Computed values

| Compound | Space group | Case | Functional | Remark | Result |
|---|---|---|---|---|---|
| sodium octafluoroprotactinate(V) | I4/mmm, No. 139 | p-type carriers | r²SCAN+SOC | - | thermopower S with 1e+18 carriers/cm³ at 300 K 717 μV K⁻¹; thermopower S with 1e+19 carriers/cm³ at 300 K 519 μV K⁻¹; thermopower S with 1e+20 carriers/cm³ at 300 K 325 μV K⁻¹; thermopower S with 1e+21 carriers/cm³ at 300 K 152 μV K⁻¹ |
| Ga₅AlCo₄Ir₂ | I4/mmm, No. 139 | - | DFT-r2SCAN | - | lowest ω_opt(Γ) (< 0 if imaginary) 89.68 1/cm |
| GaIn₈Ag₃ | Pm3̄m, No. 221 | - | DFT-r2SCAN | metallic, and in good metals electrons carry most of the heat | B/G ratio 3.58; longitudinal wave velocity 3.11 km/s; transverse speed of sound 1.40 km/s; average speed of sound 1.58 km/s; Debye temperature 163 K; minimum lattice thermal conductivity 0.39 W/m-K |
| In₅NiCo₄ | P4/mmm, No. 123 | - | DFT-r2SCAN | - | ωp 3.37 eV; RMS Fermi velocity 3.54 ×10⁵ m/s; ρ0 × λ 17.8 ×10⁻¹⁶ Ω m²; minimum plasma frequency 3.23 eV; highest plasma frequency ωp in any direction 3.65 eV; product of resistivity and electron mean free path along the most favourable axis 17.0 ×10⁻¹⁶ Ω m² |
| BaOsTeO6 | P312 | - | DFT-r2SCAN | - | cell volume per atom 15.6 Å3/atom |
| KSrBiWO6 | P42/nnm | - | DFT-r2SCAN | - | calculated Eg 2.12 eV |
| Cr₂MgGe₄O₁₂ | C2, No. 5 | - | r²SCAN+U | - | average Mg Bader charge 1.77 e; average Cr Bader charge 1.93 e; average Ge Bader charge 2.51 e; average O Bader charge -1.31 e |
| W₃Nb₆La₂NaTe₃O₃₆ | P3̄m1, No. 164 | - | DFT-PBEsol | - | formation enthalpy -2.20 eV/atom |
| SnRh₃Mg₂ | P3̄m1, No. 164 | - | DFT-r2SCAN | - | total DOS at the Fermi energy calculated with SOC 0.23 per eV per atom |
| NdZn | Pm-3m | - | DFT-r2SCAN | - | bulk modulus 57 GPa |
| In₂Pd₃Ca | P6₃/mmc, No. 194 | - | DFT-r2SCAN | without LO-TO splitting | highest Γ-point phonon frequency 197 1/cm |
| hexagonal Laves phase Be₂Re | - | - | DFT-r2SCAN | - | lightness (L*) 82; CIELAB a* (+ red, − green) -2; b* coordinate in CIELAB colour space 7; chroma C* 7 |
| Ta | Im-3m | In migration by the vacancy mechanism, bcc, on Ta's site, paired with a vacancy of Ta | DFT-r2SCAN | - | three-dimensional migration energy 0.98 eV; energy of the highest saddle point for an impurity jump 0.75 eV; activation energy for diffusion 3.77 eV; energy of vacancy formation 3.05 eV; impurity-vacancy binding energy (positive for attraction) 0.25 eV |
| In₂Y₄O | I4/mmm, No. 139 | (101) face, terminated by YO over Y | DFT-r2SCAN | - | work function 2.47 eV |
| NaTiBr4 | P2/m | - | r²SCAN+U+rVV10 | - | net spin moment 0.17 Bohr magnetons per atom |
| Pa4PuO10 | R-3m | - | DFT-HSE06 | - | calculated Eg (one spin channel) 5.67 eV |